titanium oxide (Ti6O) (space group P-31m, No. 162), uniaxial [11-20] strain of -2%
functional: GGA-PBEsol
remark: without LO-TO splitting
highest zone-center phonon: 536 cm-1

BaInBi intermetallic (space group P3m1, No. 156)
functional: r²SCAN+rVV10
hole mass (in the ab plane): 0.21 m_e
hole mass (along c): 0.29 m_e